r2SCAN run on Hf-Ru-Pt-Al compound HfRuPtAl (I-4m2) finished: Hf-site field-gradient asymmetry parameter = 0.00, Ru-site field-gradient asymmetry parameter = 0.00
r2SCAN run on La-Y-Au compound LaY2Au2 (P4/mbm) finished: La-site field-gradient asymmetry parameter = 0.00, Y-site Vzz = 7.38 ×10²¹ V/m², Y-site field-gradient asymmetry parameter = 0.44
r2SCAN+rVV10 run on Ge4Te2SeS (Fmm2) finished: Te-site field-gradient asymmetry parameter = 0.93, Se-site Vzz = -5.36 ×10²¹ V/m², Se-site field-gradient asymmetry parameter = 0.13, S-site Vzz = 4.85 ×10²¹ V/m², S-site field-gradient asymmetry parameter = 0.30